Simulation summary

Within r2SCAN, a hole trapped by its own lattice distortion in Cs2Pd(N3)4 (P21/c) is found to have a trapping energy of 0.52 eV, a level above valence band of 1.16 eV and a distortion energy of 0.64 eV. Within r2SCAN, a self-trapped hole in CaSi2O5 (P-1) is found to have a trapping energy of 0.84 eV, a level above valence band of 2.28 eV, a distortion energy of 1.44 eV and a hopping barrier of 0.49 eV. An electron trapped by its own lattice distortion in rutile SnO2 (P42/mnm) was studied in r2SCAN (remark: no self-trapped carrier was found), where its trapping energy equals 0.00 eV. Within r2SCAN, an electron trapped by its own lattice distortion in CdP2 (I4122) (remark: no self-trapped carrier was found) is found to have a trapping energy of 0.00 eV. Within r2SCAN, a self-trapped hole in GeAt4O12 (P-1) is found to have a trapping energy of 0.17 eV, a level above valence band of 1.35 eV and a distortion energy of 1.18 eV. Within r2SCAN, a hole trapped by its own lattice distortion in Ba2WO3F4 (Cc) is found to have a trapping energy of 1.47 eV, a level above valence band of 3.77 eV and a distortion energy of 2.30 eV. Within r2SCAN, an electron trapped by its own lattice distortion in cubic Mg2Si (remark: no self-trapped carrier was found) is found to have a trapping energy of 0.00 eV. Within r2SCAN+rVV10, a self-trapped electron in Sb2S3 (P-1) (remark: no self-trapped carrier was found) is found to have a trapping energy of 0.00 eV. Within r2SCAN, a hole trapped by its own lattice distortion in 4M-YSeF (remark: no self-trapped carrier was found) is found to have a trapping energy of 0.00 eV. Within r2SCAN, a self-trapped hole in BaZn(CO3)F2 (P63/m) is found to have a trapping energy of 1.04 eV, a level above valence band of 2.22 eV, a distortion energy of 1.18 eV and a hopping barrier of 0.22 eV. Within r2SCAN, a hole trapped by its own lattice distortion in tetragonal LiBO2 is found to have a trapping energy of 0.89 eV, a level above valence band of 2.55 eV, a distortion energy of 1.66 eV and a hopping barrier of 0.06 eV. An electron trapped by its own lattice distortion in SrCuTeF (P4/nmm) was studied in r2SCAN (remark: no self-trapped carrier was found), where its trapping energy equals 0.00 eV. Within r2SCAN, a hole trapped by its own lattice distortion in Bi10O12(SeO4)3 (C2) is found to have a trapping energy of 0.50 eV, a level above valence band of 1.23 eV and a distortion energy of 0.73 eV. A self-trapped hole in anhydrite (CaSO4) (Cmcm) was studied in r2SCAN, where its trapping energy equals 0.80 eV, its level above valence band equals 2.23 eV and its distortion energy equals 1.43 eV. An electron trapped by its own lattice distortion in C28H20Br2HgN8O2 (P-1) was studied in r2SCAN+rVV10, where its trapping energy equals 0.29 eV, its level below conduction band equals 0.75 eV, its distortion energy equals 0.46 eV and its hopping barrier equals 0.05 eV. A self-trapped hole in CdZnS2 (Pmc21) was studied in r2SCAN (remark: no self-trapped carrier was found), where its trapping energy equals 0.00 eV. A hole trapped by its own lattice distortion in Ag2Ga2TeS3 (C2) was studied in r2SCAN (remark: no self-trapped carrier was found), where its trapping energy equals 0.00 eV. A hole trapped by its own lattice distortion in Sr3ScP3 (P21/c) was studied in r2SCAN+rVV10, where its trapping energy equals 0.08 eV, its level above valence band equals 0.32 eV and its distortion energy equals 0.24 eV. An electron trapped by its own lattice distortion in Mg2InSbN4 (Pmn21) was studied in r2SCAN (remark: no self-trapped carrier was found), where its trapping energy equals 0.00 eV. Within r2SCAN, a hole trapped by its own lattice distortion in AgZnGaS3 (Cm) (remark: no self-trapped carrier was found) is found to have a trapping energy of 0.00 eV. A hole trapped by its own lattice distortion in pseudowollastonite-type BaGeO3 was studied in r2SCAN, where its trapping energy equals 0.85 eV, its level above valence band equals 2.07 eV, its distortion energy equals 1.22 eV and its hopping barrier equals 0.35 eV. Within r2SCAN, an electron trapped by its own lattice distortion in AgCuS (Pnma) (remark: no self-trapped carrier was found) is found to have a trapping energy of 0.00 eV. A self-trapped hole in Ga8SbAs7 (F-43m) was studied in r2SCAN (remark: no self-trapped carrier was found), where its trapping energy equals 0.00 eV. A hole trapped by its own lattice distortion in YAG (Y3Al5O12) (Ia-3d) was studied in r2SCAN, where its trapping energy equals 0.69 eV, its level above valence band equals 2.21 eV, its distortion energy equals 1.52 eV and its hopping barrier equals 0.05 eV.